Computed values

Compound & Symmetry & Theory & Result \\
\hline
AlNi$_2$ & Pnma, No. 62 & r²SCAN & energy above the ground-state hull 86 meV atom⁻¹; atomization energy per atom 4.73 eV/atom; density of states at the Fermi energy 0.57 per eV per atom; band value of the electronic specific heat coefficient 4.05 mJ/(mol K²); density ρ 7.08 g/cc \\
Al$_2$FeTi$_4$O & P$\bar{3}$m1, No. 164 & PBEsol+DMFT & γ$_{el}$ 18.456 mJ/(mol K²) \\
Zn$_8$MgSc$_3$ & R3m, No. 160 & r²SCAN & energy above the ground-state hull 15 meV atom⁻¹; atomization energy per atom 2.47 eV/atom; density of states at the Fermi energy 0.49 per eV per atom; band value of the electronic specific heat coefficient 13.9 mJ/(mol K²); density ρ 5.75 g/cc \\
BiAu$_2$Y & Fm$\bar{3}$m, No. 225 & r²SCAN & energy above the ground-state hull 102 meV atom⁻¹; atomization energy per atom 3.90 eV/atom; density of states at the Fermi energy 0.30 per eV per atom; band value of the electronic specific heat coefficient 2.84 mJ/(mol K²); density ρ 12.54 g/cc; DFT+SOC formation energy -0.566 eV/atom \\
Ni$_3$Co$_3$Ru & R3m, No. 160 & PBEsol+DMFT & γ$_{el}$ 93.94 mJ/(mol K²) \\
BaCoSe$_2$O$_6$ & Pnma, No. 62 & r2SCAN+U & phonon entropy at 50 K 26 J/(mol K); phonon entropy at 100 K 78 J/(mol K); phonon entropy at 200 K 170 J/(mol K); phonon entropy at 298 K 242 J/(mol K); phonon entropy at 600 K 393 J/(mol K); phonon entropy at 1000 K 515 J/(mol K) \\
Ruddlesden–Popper Ti$_2$Nd$_2$O$_5$S$_2$ & - & r²SCAN & isochoric heat capacity C$_V$ at T = 50 K 35 J/(mol K); isochoric heat capacity C$_V$ at T = 100 K 101 J/(mol K); isochoric heat capacity C$_V$ at T = 200 K 187 J/(mol K); isochoric heat capacity C$_V$ at T = 298 K 226 J/(mol K); isochoric heat capacity C$_V$ at T = 600 K 260 J/(mol K); isochoric heat capacity C$_V$ at T = 1000 K 268 J/(mol K) \\
V$_3$Nb$_5$S$_{20}$ & Cm, No. 8 & r2SCAN+rVV10 & energy above the ground-state hull 0.0 meV atom⁻¹; atomization energy per atom 4.98 eV/atom; density of states at the Fermi energy 0.08 per eV per atom; band value of the electronic specific heat coefficient 5.3 mJ/(mol K²); density ρ 3.89 g/cc \\